Computed values

Li6MnB4O10 (P-1) by PBE+U -> unit cell volume 207.5 Å³, number of atoms in the cell 21
CaZnSi2 (R-3m) by HSE06 hybrid DFT -> unit cell volume (hexagonal axes) 242.4 Å³, number of formula units Z 3
LiY3Te4 (R-3m) by r²SCAN+rVV10 -> unit cell volume (hexagonal axes) 686.2 Å³, number of atoms in the cell 24
K2CdSnS4 (C2) by r²SCAN+D3(BJ)-ATM -> unit cell volume (Z = 2) 446.3 Å³
NbRh4In3 (Im-3m) by r2SCAN meta-GGA -> unit cell volume 261.3 Å³, number of atoms in the cell 16
rhombohedral BiAlO3 (R3c) by TM -> unit cell volume (hexagonal axes, 30 atoms) 328.9 Å³
InO(NO3) (I-4) by r²SCAN+rVV10 -> unit cell volume 615.8 Å³, number of atoms in the cell 48, volume per atom 12.83 Å³
KSc5S8 (C2/m) by r2SCAN meta-GGA -> unit cell volume 632.8 Å³, number of atoms in the cell 28, volume per atom 22.60 Å³
CdZnSSe (P3m1) by Stillinger-Weber (force field) -> unit cell volume (4 atoms) 95.30 Å³
In2AlTe4 (I-42m) by DFT-LDA -> unit cell volume 455.1 Å³, number of atoms in the cell 14, volume per atom 32.51 Å³
LiSr2Mn3O6 (Fmmm) by PBE+U -> unit cell volume 1291 Å³, number of formula units Z 8
Au by DFT (PBEsol) -> unit cell volume 68.03 Å³, number of atoms in the cell 4
BiBrF2 (R3m) by vdW-DF-cx -> unit cell volume (hexagonal axes, Z = 3) 231.8 Å³
LaPd2Si (R-3m) by DFT (PBEsol) -> unit cell volume (hexagonal axes, Z = 3) 235.0 Å³
Zn2InAlO5 (P6_3/mmc) by DFT (PBEsol) -> unit cell volume 204.5 Å³, number of formula units Z 2
Fe2Pd (Fd-3m) by r2SCAN meta-GGA -> unit cell volume (Z = 8) 313.2 Å³, volume per atom 13.05 Å³